cubic BaSnO$_{3}$ by RPBE → bulk elastic modulus 121 GPa; vs lab value: bulk modulus = 145.87 GPa (ceramic, 298 K, 95% dense, derived from measured E and G)
tetragonal AmOAt (space group #129) by r²SCAN+rVV10 → saturation magnetisation μ_0M_s 0.90 T, P(E$_{F}$) 100 %
MgHfIrCu (space group F-43m) by r²SCAN → DOS at the Fermi level 0.59 per eV per atom
tetragonal SrMg$_{2}$AuZn (space group #107) by r²SCAN → R(450 nm) 71 %, R(550 nm) 71 %, R(633 nm) 74 %, R(650 nm) 75 %
D019 TiCo$_{3}$ by r²SCAN → bare plasma frequency ω$_{pl}$ 4.18 eV, v$_{F}$,rms 2.68 ×10⁵ m/s, λ × ρ$_{0}$ 10.0 ×10⁻¹⁶ Ω m², minimum plasma frequency 3.35 eV, ħω_p (max) 5.46 eV, resistivity–mean free path product along the best axis 5.72 ×10⁻¹⁶ Ω m²
tetragonal SrRhAl$_{6}$ (space group #123) by r²SCAN → absorptive part of the interband relative permittivity at 3 eV 13, absorptive part of the interband relative permittivity at 5 eV 5.9
LuAG (Lu$_{3}$Al$_{5}$O$_{12}$) by r²SCAN → Lu-site V$_{zz}$ -14.2 ×10²¹ V/m², EFG asymmetry parameter η at the Lu site 0.59, Lu quadrupolar coupling magnitude 1202 MHz, highest Lu NQR frequency 248 MHz, O-site V$_{zz}$ 2.11 ×10²¹ V/m², EFG asymmetry parameter η at the O site 0.97
triclinic C$_{10}$H$_{20}$N$_{4}$O$_{3}$ (space group #2) by r²SCAN+rVV10 → mean net atomic charge of C from Bader analysis 0.55 e, mean net atomic charge of H from Bader analysis 0.11 e, mean net atomic charge of O from Bader analysis -1.09 e, mean net atomic charge of N from Bader analysis -1.11 e
orthorhombic Ta$_{2}$Pd$_{3}$Se$_{8}$ (space group #55), native Pd interstitial (Pd$_{\mathrm{i}}$) by r²SCAN with HSE06 band edges (remark: further charges may be stable) → E(+1/0) - E$_{VBM}$ 0.21 eV, E$_{CBM}$ - E(+1/0) 1.02 eV
a-ZrO$_{2}$ with a largely disordered Pb overlayer, with 4.5 O/nm² at the interface by r²SCAN with HSE06 band edges (remark: a learned potential made the glass; doubtful) → φ$_{Bp}$ 3.368 eV
hexagonal LuNiPb (space group #189) by MS-PBEl (remark: doubtful: it includes the strain energy of another functional's geometry) → ΔE$_{f}$ -0.44 eV/atom
tetragonal ScZr$_{2}$Te$_{2}$ (space group #139), (001) slab by r²SCAN+rVV10 → specific surface energy 0.23 J/m²
rhombohedral Rb$_{2}$KCu$_{3}$Bi$_{2}$ (space group #166) by DFT-LDA → theoretical VBM–CBM gap 0.90 eV
tetragonal K$_{2}$SeI$_{6}$ (space group #87) by HSE → theoretical smallest direct gap 1.89 eV, theoretical band gap including spin-orbit coupling 1.62 eV, theoretical direct gap E$_{g}$,dir with spin-orbit coupling included 1.71 eV
tetragonal Ba$_{2}$Sr$_{4}$Sb$_{3}$F$_{2}$ (space group #139) by r²SCAN+rVV10 → ΔE$_{f}$ -2.02 eV/atom
monoclinic Cu$_{2}$MgSiTeSe$_{3}$ (space group #8), Li atom occupying a Mg lattice site (Li$_{\mathrm{Mg}}$) by HSE → E(0/-1) - E$_{VBM}$ 0.08 eV, E$_{CBM}$ - E(0/-1) 1.70 eV
amorphous Ti-La-O (cation ratio Ti:La = 66:34) by r²SCAN with HSE06's shift (remark: a learned potential made the glass) → theoretical Tauc-plot optical bandgap 4.292 eV, index of refraction at 633 nm 2.237
CuAuSe4 (space group P21/m), electrons by r²SCAN + spin-orbit coupling (remark: The undoped crystal's own electrons and holes change the coefficient by 10 μV/K or more up to 10¹⁸ per cm³ at 300 K, up to 10¹⁹ at 600 K and up to 10²⁰ at 900 K, and the second set's often at heavier doping and lower temperature too. Those values hang on the gap, and on giving electrons and holes the same relaxation time. r2SCAN usually makes a gap too narrow. HSE06 gives these bands a gap of 0.52 eV) → S at carrier concentration 1e+18 cm⁻³ and T = 900 K -44 μV K⁻¹, S at carrier concentration 1e+19 cm⁻³ and T = 900 K -68 μV K⁻¹, S at carrier concentration 1e+20 cm⁻³ and T = 900 K -149 μV K⁻¹, S at carrier concentration 1e+21 cm⁻³ and T = 900 K -81 μV K⁻¹
rhombohedral Mo$_{2}$O$_{3}$ (space group #167), Mo 3d5/2 level by HSE → binding energy below the valence band edge 227.41 eV
hexagonal BaMgCu$_{2}$ (space group #194), (10$\bar{1}$0) slab, 7.8 Å film by HSE12 → theoretical VBM–CBM gap 0.00 eV
trigonal MgZn$_{2}$As$_{2}$ (space group #164) by r²SCAN + spin-orbit coupling (remark: The undoped crystal's own electrons and holes change the coefficient by 10 μV/K or more up to 10¹⁹ per cm³ at 600 K and up to 10²⁰ at 900 K, and the second set's often at heavier doping and lower temperature too. Those values, of which some even have their sign reversed, hang on the gap, and on giving electrons and holes the same relaxation time. r2SCAN usually makes a gap too narrow. HSE06 gives these bands a gap of 0.58 eV) → intrinsic thermopower at 300 K with a scattering rate proportional to the density of states -449 μV K⁻¹, intrinsic thermopower at 600 K with a scattering rate proportional to the density of states -318 μV K⁻¹, intrinsic thermopower at 900 K with a scattering rate proportional to the density of states -243 μV K⁻¹
tetragonal SrCu$_{4}$Ga$_{4}$ (space group #87) by r²SCAN → shear elastic modulus 35.0 GPa, E 92.2 GPa, Poisson's ratio ν 0.32, mass density 6.51 g/cm3, modulus of hydrostatic compression 84.2 GPa, universal anisotropy index A^U 2.8
vertical SrFI/HfSSe heterostructure of monolayers by r²SCAN+rVV10 with HSE06 band edges → CBM of the top layer relative to the bottom layer 3.00 eV
α-AgGaO2 (space group R-3m), Sr on Ag's site, in equilibrium with the phases into which the crystal would decompose by r²SCAN with HSE06 band edges (remark: further charges may be stable) → energy of defect formation with the Fermi level at the gap centre 2.68 eV
Sc8Ag2In (space group C2/m) by r²SCAN → number of electrons per f.u. not assigned to any atom 0.28
rhombohedral LiY$_{2}$FeO$_{6}$ (space group #148) by r²SCAN+U → ΔE$_{f}$ -2.72 eV/atom
CmCoH4 (space group Cmcm) by r²SCAN → m*$_{h}$,∥c 0.40 mₑ, a-axis hole effective mass 0.78 mₑ, hole eff. mass (b direction) 1.6 mₑ
hexagonal TaCrSi (space group #189) by r²SCAN → shear elastic modulus 137 GPa, E 345 GPa, Poisson's ratio ν 0.26, mass density 10.5 g/cm3, modulus of hydrostatic compression 240 GPa, universal anisotropy index A^U 0.32
NbF4 (space group I4/mmm) by HSE → theoretical VBM–CBM gap 2.47 eV
KLaTe$_{2}$(0001) (R$\bar{3}$m)/Te$_{2}$O$_{5}$(100) (P2$_{1}$) heterostructure, lattice match 2 by r²SCAN+rVV10 with HSE06 band edges → VBM of the film relative to the substrate 3.07 eV, CBM of the film relative to the substrate 1.69 eV
rhombohedral Ca$_{4}$MnF$_{10}$ (space group #166) by r²SCAN+U → hole effective mass in the ab plane 3.4 mₑ
tetragonal ErCrCoSi$_{2}$ (space group #129), (103) slab by r²SCAN → work function φ 4.16 eV